Simulation summary

Bi2Sr3 (space group R-3, rhombohedral), conduction-band electrons | HSE06 + SOC | S (300 K, doping 1e+18 cm⁻³): -347 μV K⁻¹ | S (300 K, doping 1e+19 cm⁻³): -165 μV K⁻¹ | S (300 K, doping 1e+20 cm⁻³): -44 μV K⁻¹ | S (300 K, doping 1e+21 cm⁻³): -26 μV K⁻¹
GaFeLa (space group C2/m, monoclinic) | r²SCAN | elastic stiffness C11: 93.1 GPa | elastic stiffness C12: 51.1 GPa | elastic stiffness C13: 25.4 GPa | elastic stiffness C22: 136 GPa | elastic stiffness C23: 35.2 GPa | elastic stiffness C33: 78.5 GPa